Task: estimate the HSE06 result for a tin-on-indium substitution (SnIn) in zinc-blende InP (remark: shallow levels aren't counted).
Answer: energetically favoured charge state throughout the gap 1 e